Simulation summary

compound, space group, case, theory, strain normal to the (0001) plane [%]
La4Ti3O12, "R-3, #148", +0.75% equibiaxial strain in (0001), r2SCAN, -0.577
Sc2SeTe2, "R3m, #160", -1.2% equibiaxial strain in (0001), r²SCAN+rVV10, 0.691
BaGe7P12, "R-3, #148", +2% equibiaxial strain in (0001), r2SCAN, -0.964